DFT results

We ran PBEsol+DMFT on tetragonal TiVAl2 (P4/mmm) and found that its electronic heat capacity coefficient is 9.320 mJ/(mol K²). We ran DFT (r2SCAN) on monoclinic Ca3Zr2NbN6 (C2/m) and found that its energy above the hull (EAH) is 8 meV atom⁻¹, its cohesion energy is 6.04 eV/atom, its electronic DOS g(EF) is 0.17 per eV per atom, its Sommerfeld constant without mass enhancement is 4.8 mJ/(mol K²) and its mass per unit volume is 5.17 g cm⁻³.